DFT results

## C6H14CuN8O10 (space group P-1)
r2SCAN+rVV10 results
formation energy: -0.50 eV/atom

## AuZn2Ga8 (space group C2/m)
DFT (r2SCAN) results
formation energy: 0.04 eV/atom